According to HSE06 hybrid DFT, AgBSe2 (space group I-42d, #122) has a calculated minimum direct energy gap of 2.62 eV. According to HSE06 hybrid DFT, Sr9As4S15 (space group R3m, #160) has a calculated minimum direct energy gap of 2.98 eV and a calculated SOC-corrected band gap of 2.77 eV. At the HSE06 hybrid DFT level, Co2Ge3S8 (space group P-4, #81) shows a calculated minimum direct energy gap of 2.75 eV. According to HSE06 hybrid DFT, Rb3Ca2Br7 (space group I4/mmm, #139) has a calculated minimum direct energy gap of 5.56 eV and a calculated SOC-corrected band gap of 5.27 eV. According to HSE06 hybrid DFT, Ho(NO3)3 (space group P21/c, #14) (remark: 4f levels left out) has a calculated minimum direct energy gap of 5.35 eV. At the HSE06 hybrid DFT level, BiGaO4 (space group Cmmm) shows a calculated minimum direct energy gap of 1.09 eV, a ρ_calc of 8.16 g/cm3 and an E_hull (compound itself excluded from the hull) of 124 meV/atom. At the HSE06 hybrid DFT level, CsCo2SbBr8 (space group R-3, #148) shows a calculated minimum direct energy gap of 3.32 eV and a calculated SOC-corrected band gap of 3.16 eV. According to HSE06 hybrid DFT, Ba2(PO4)I (space group P21/c) has a calculated minimum direct energy gap of 5.49 eV, a calculated SOC-corrected band gap of 5.21 eV and a calculated E_g^dir (with SOC) of 5.21 eV. At the r2SCAN+rVV10 level, RbLiU2Se4 (space group Cmcm, #63) shows a calculated minimum direct energy gap of 0.35 eV. According to HSE06 hybrid DFT, Na2LiAgSe2 (space group Ibam, #72) has a calculated minimum direct energy gap of 1.85 eV and a calculated SOC-corrected band gap of 1.82 eV. At the r2SCAN meta-GGA level, GdAu2O4 (space group C2/c, #15) shows a calculated minimum direct energy gap of 0.83 eV and a calculated SOC-corrected band gap of 0.70 eV. At the HSE06 hybrid DFT level, Ba2Mn(AsO4)2 (space group P-1, #2) shows a calculated minimum direct energy gap of 3.78 eV. According to r2SCANh, CaCl2-type CaBr2 (space group Pnnm) has a calculated minimum direct energy gap of 5.94 eV. According to HSE06 hybrid DFT, CuAl6(PO4)4(OH)8·4H2O (space group P-1) has a calculated minimum direct energy gap of 4.20 eV. At the HSE06 hybrid DFT level, Na2PbPuCl8 (space group P2/m, #10) shows a calculated minimum direct energy gap of 1.20 eV. At the HSE06 hybrid DFT level, Tb3SbO7 (space group Cmcm) (remark: 4f levels left out) shows a calculated minimum direct energy gap of 4.99 eV, a calculated SOC-corrected band gap of 4.67 eV and a calculated E_g^dir (with SOC) of 4.99 eV. According to HSE06 hybrid DFT, Zn4Ta2O9 (space group P-3c1) has a calculated minimum direct energy gap of 4.88 eV, a calculated SOC-corrected band gap of 4.77 eV and a calculated E_g^dir (with SOC) of 4.84 eV. According to r2SCAN meta-GGA, Rb2Zn2OS2 (space group C2/m) has a calculated minimum direct energy gap of 2.89 eV. At the r2SCAN meta-GGA level, Na4(O2)F6 (space group P-1) shows a calculated minimum direct energy gap of 0.59 eV. According to r2SCAN meta-GGA, BaPdSc2Se4 (space group Cmcm, #63) has a calculated minimum direct energy gap of 0.62 eV. At the HSE06 hybrid DFT level, LiDy2CuO2Se2 (space group P-4m2, #115) (remark: 4f levels left out) shows a calculated minimum direct energy gap of 2.94 eV. At the HSE06 hybrid DFT level, ordered Hg0.5Cd0.5O (space group C2/m, #12) shows a calculated minimum direct energy gap of 1.96 eV. According to HSE06 hybrid DFT, C11H8AgN5O3 (space group P-1, #2) has a calculated minimum direct energy gap of 3.44 eV and a calculated SOC-corrected band gap of 3.39 eV. At the r2SCAN+U level, SrPb2CrF8 (space group P-1) shows a calculated minimum direct energy gap of 2.77 eV and a calculated SOC-corrected band gap of 2.41 eV. At the HSE06 hybrid DFT level, K2SiAs2 (space group Ibam) shows a calculated minimum direct energy gap of 2.08 eV and a calculated SOC-corrected band gap of 1.72 eV. According to HSE06 hybrid DFT, Rb2PbI2F2 (space group I4/mmm, #139) has a calculated minimum direct energy gap of 3.88 eV, a calculated SOC-corrected band gap of 2.97 eV and a calculated E_g^dir (with SOC) of 2.97 eV. At the r2SCAN meta-GGA level, Cs2PtGe3 (space group P63/mcm, #193) (non-spin-polarized) shows a calculated minimum direct energy gap of 0.50 eV. At the HSE06 hybrid DFT level, MgNb4O10 (space group P1, #1) shows a calculated minimum direct energy gap of 1.32 eV. According to GW (G₀W₀@r2SCAN), MgAl2Se4 (space group R-3m, #166) has a calculated minimum direct energy gap of 2.87 eV, a QP renormalization factor Z_VBM of 0.79, a Z_CBM of 0.81, a calculated SOC-corrected band gap of 2.74 eV and a calculated E_g^dir (with SOC) of 2.74 eV. According to r2SCAN+U, Sr2VO(PO4)2 (space group Cc, #9) has a calculated minimum direct energy gap of 1.41 eV. According to r2SCAN meta-GGA, RbMgScO3 (space group Cmcm, #63) has a calculated minimum direct energy gap of 4.86 eV. According to HSE06 hybrid DFT, LiYMgCl6 (space group P-31c, #163) has a calculated minimum direct energy gap of 6.32 eV and a calculated SOC-corrected band gap of 6.17 eV.